## ScLa₃Ba₃Te₈ (R-3m, No. 166)
r²SCAN+rVV10 results
ρλ along the worst axis: 41.0 ×10⁻¹⁶ Ω m²

## Sr2LaPt9 (R-3m)
r²SCAN results
ρλ along the worst axis: 29.4 ×10⁻¹⁶ Ω m²

## Ni₂Hf₃Si₃ (Cmcm, No. 63)
r²SCAN results
ρλ along the worst axis: 27.1 ×10⁻¹⁶ Ω m²

## Pd3Zn7 (C2/m)
r²SCAN results
ρλ along the worst axis: 11.1 ×10⁻¹⁶ Ω m²